DFT results

We ran optPBE-vdW on tetragonal Ta-Ru compound TaRu (P4/mmm) and found that its unit cell volume (Z = 1) is 32.19 Å³.

We ran r2SCAN+rVV10 on rhombohedral cesium platinum selenide (CsPt₂Se₃) (R-3m) and found that its conventional cell volume (hexagonal axes, Z = 6) is 1004 Å³ and its volume per atom is 27.88 Å³.

We ran r2SCAN on monoclinic InGa₃Ge₂S₂ (Pc) and found that its volume of the unit cell is 374.2 Å³ and its number of formula units Z is 2.

We ran LDA on monoclinic Ge₅Si₆C₅ (Cm) and found that its cell volume is 450.4 Å³ and its number of formula units Z is 2.

When monoclinic zirconium molybdenum sulfide (Zr₂MoS₆) (C2/m) is calculated with LDA (remark: doubtful), the volume of the unit cell (Z = 2) is 340.9 Å³.

When monoclinic Au₂CdSiSeS₂Te (Cm) is calculated with LDA (remark: doubtful: it relaxed to a cell whose proportions differ from the given one's by over 8%), the conventional cell volume (Z = 2) is 362.5 Å³.

We ran r2SCAN on hexagonal potassium nickel phosphide (K₂NiP) (P-6m2) and found that its cell volume (4 atoms) is 113.0 Å³.

When monoclinic copper silver carbide (CuAgC) (P2/m) is calculated with r2SCAN, the unit cell volume (Z = 24) is 916.6 Å³.

When rhombohedral Zn₃S₂Se (R3m) is calculated with MACE-MPA-0 (machine-learned potential), the unit-cell volume (hexagonal axes) is 384.6 Å³ and the number of formula units Z is 3.

When monoclinic aluminum telluride (Al₂Te₅) (C2/m) is calculated with rVV10, the cell volume (14 atoms) is 465.6 Å³.

When tetragonal GeGa₂Te₄ (I-4m2) is calculated with PBE, the unit cell volume is 394.3 Å³, the number of formula units Z is 2 and the volume per atom is 28.17 Å³.

We ran PBE on Nb6Ni7 (R-3m) and found that its cell volume (hexagonal axes) is 544.4 Å³ and its number of formula units Z is 3.

We ran MACE-MPA-0 (machine-learned potential) on monoclinic CuAlSTe (C2) and found that its unit-cell volume (Z = 4) is 372.7 Å³.

We ran AM05 on tetragonal barium titanium niobium oxide (Ba₂TiNbO₆) (P4/mmm) and found that its unit cell volume is 131.7 Å³ and its number of atoms in the cell is 10.

We ran HSE06 on trigonal cesium rubidium potassium phosphide (Cs₃RbK₂P₂) (P3m1) and found that its cell volume V (8 atoms) is 332.0 Å³.

We ran r2SCAN on cubic iridium zinc germanide (Ir₂ZnGe) (Fm-3m) and found that its volume of the unit cell (16 atoms) is 220.6 Å³.

When BaSnN2C2S2Cl2 (Pm) is calculated with PBEsol, the unit cell volume is 213.1 Å³ and the number of atoms in the cell is 10.

We ran LDA on ε-ZrH2 (I4/mmm) and found that its volume of the unit cell is 52.64 Å³ and its number of formula units Z is 2.

When cubic Laves phase ZrMo₂ is calculated with MACE-MPA-0 (machine-learned potential), the volume of the unit cell is 439.9 Å³, the number of formula units Z is 8 and the volume per atom is 18.33 Å³.

When LT-TiPtGe is calculated with TPSS, the cell volume (Z = 4) is 211.9 Å³.

When tetragonal W₂GeSi₃ (I4₁md) is calculated with MACE-MPA-0 (machine-learned potential), the unit cell volume is 334.1 Å³ and the number of atoms in the cell is 24.

We ran PET-OMat-S (machine-learned potential) on NiAs-type BaO (P6₃/mmc) and found that its cell volume (4 atoms) is 85.75 Å³.

When hexagonal Ca₃STe₂ (P6₃/mmc) is calculated with HSE06, the volume of the unit cell (Z = 2) is 352.5 Å³ and the volume per atom is 29.37 Å³.

We ran PBEsol on tetragonal Cr-Pd compound CrPd₄ (I4/m) (remark: not the ground state) and found that its cell volume (10 atoms) is 142.9 Å³.